Computed values

formula, symmetry, method, cell volume [Å³], number of atoms in the cell
AuAlS2, "C2/c, No. 15", r2SCAN+SOC, 302.5, 16